Computed values

Ca3MgTe4 (P4/mmm) was studied in r²SCAN+rVV10, where its total magnetic moment per formula unit equals 0.00 μB. Within r²SCAN+rVV10, Ca3Ge2P4 (No. 14) is found to have a total magnetic moment per formula unit of 0.00 μB. Pd3Ni (No. 129) was studied in r²SCAN, where its net magnetic moment equals 1.83 μB/formula unit. Within r²SCAN, AuTl2F8 (No. 12) is found to have a net magnetic moment of 0.00 μB per formula unit. Within GGA-PBEsol, Ni3Zr4Ge (No. 6) is found to have a magnetic moment per formula unit of 0.00 μB. RuTiScLiO6 (No. 4) was studied in r²SCAN (remark: another spin order may be lower), where its total magnetic moment per formula unit equals 2.0 μB. Within r²SCAN+rVV10, ThBi2O4Te (No. 123) is found to have a total spin moment of 0.00 μB/formula unit. Cs2AmAs2O8 (No. 141) was studied in r²SCAN, where its total spin moment equals 5.00 μB/formula unit. Cs2NaYI6 (Fm-3m) was studied in r²SCAN+rVV10, where its total spin moment equals 0.00 μB/formula unit. Sm3SbO7 (Amm2) was studied in r²SCANh (remark: 4f moments left out), where its total magnetic moment equals 0.00 μB per formula unit. Within GGA-PBEsol, FeAlNi2 (No. 123) (remark: another spin order may be lower) is found to have a total spin moment of 3.40 μB per formula unit. Within r²SCAN+rVV10, Tl2O (thallium(I) oxide) (No. 164) is found to have a magnetic moment of 0.00 μB/formula unit. Co3Fe2Mn (No. 47) was studied in r²SCAN (remark: another spin order may be lower), where its net magnetic moment equals 13.46 μB per formula unit. Within r²SCAN, CdY2Ge2 (No. 127) is found to have a magnetic moment of 0.00 μB per formula unit. Within LDA, GdYO3 (P3m1) (remark: other calculations of this phase find no net moment) is found to have a total spin moment per formula unit of 7.0 μB. Within r²SCAN+rVV10, Li3FeN2 (lithium iron nitride) (No. 122) is found to have a net magnetic moment of 0.00 μB/formula unit. UAuSb2 (P4/nmm) was studied in BEEF-vdW (remark: not the ground state), where its total magnetic moment equals 2.59 μB per formula unit. Within r²SCAN+rVV10, HgRb2P (No. 166) is found to have a magnetic moment of 0.00 μB/formula unit. BaThO3 (Pm-3m) was studied in HSE06, where its magnetic moment per formula unit equals 0.00 μB. Within r²SCAN, KSi2 (P63/mmc) is found to have a magnetic moment per formula unit of 0.00 μB. Ni2CoFe9Mn3 (No. 8) was studied in HSEsol (remark: another spin order may be lower), where its total magnetization equals 38.72 μB per formula unit. ZnSc2O2 (I4/mmm) was studied in r²SCAN, where its total spin moment equals 0.00 μB per formula unit. CoFe5 (Amm2) was studied in HSE03 (remark: another spin order may be lower), where its net magnetic moment per f.u. equals 15.73 Bohr magnetons. MnPdF4 (I-4m2) was studied in r²SCAN+U, where its total magnetic moment equals 0.00 μB/formula unit.